SevenNet-0 (machine-learned potential) run on K2B4BiPO12 (No. 2) finished: cell volume V (20 atoms) = 247.3 Å³, volume per atom = 12.36 Å³
optPBE-vdW run on Mg3ZnSe4 (No. 38) finished: cell volume V = 437.5 Å³, number of formula units Z = 2, volume per atom = 27.34 Å³
r²SCAN run on Ca4Cu (No. 221) finished: cell volume V (5 atoms) = 185.5 Å³
r²SCAN run on Nb5S4 (No. 87) finished: cell volume V (18 atoms) = 311.2 Å³
r²SCAN run on LaTe3 (Cmcm) finished: cell volume V (Z = 4) = 533.3 Å³
rVV10 run on PtV2S6 (No. 12) finished: cell volume V = 327.0 Å³, number of atoms in the cell = 18
SevenNet-0 (machine-learned potential) run on V3Cr (No. 225) finished: cell volume V (16 atoms) = 205.5 Å³
HSE run on V6WSi (No. 200) finished: cell volume V (8 atoms) = 106.5 Å³
r²SCAN run on BaMg2 (No. 194) finished: cell volume V (Z = 4) = 407.3 Å³
SevenNet-0 (machine-learned potential) run on WTi2VO8 (No. 21) (remark: doubtful: it relaxed to a cell whose proportions differ from the given one's by over 8%) finished: cell volume V (24 atoms) = 294.9 Å³
r²SCAN run on Au2Cu2In (No. 12) finished: cell volume V (10 atoms) = 158.8 Å³
r²SCAN run on Pd3Cu (No. 194) finished: cell volume V (8 atoms) = 113.3 Å³
r²SCAN run on HfRuRhAl (No. 216) finished: cell volume V = 241.4 Å³, number of atoms in the cell = 16
GGA-PBEsol run on Y2ZnGeO6 (No. 146) finished: cell volume V (hexagonal axes, 30 atoms) = 340.9 Å³
r²SCAN+D4 run on tetraarsenic triselenide (No. 62) finished: cell volume V = 836.4 Å³, number of formula units Z = 4
PBE+U run on RbCoF4 (No. 38) finished: cell volume V = 595.1 Å³, number of atoms in the cell = 36, volume per atom = 16.53 Å³
r²SCAN+SOC run on Ta3WSi2 (No. 42) finished: cell volume V (24 atoms) = 374.2 Å³
GGA-PBEsol run on TaMn5 (No. 65) finished: cell volume V (12 atoms) = 142.2 Å³
GGA-PBEsol run on Y3O (P6322) finished: cell volume V (8 atoms) = 178.9 Å³
r²SCAN run on Ba2CuPd3Zn4 (No. 21) finished: cell volume V = 417.1 Å³, number of formula units Z = 2
HSE run on AlW2Ti (No. 44) finished: cell volume V (8 atoms) = 126.3 Å³
GGA-PBEsol run on In5Al3N8 (C2/m) finished: cell volume V = 351.9 Å³, number of formula units Z = 2
r²SCAN+rVV10 run on C13H16O3 (No. 4) finished: cell volume V (64 atoms) = 540.8 Å³
PET-OMat-S (machine-learned potential) run on WFe2Al (I4/mmm) (remark: doubtful) finished: cell volume V = 99.96 Å³, number of formula units Z = 2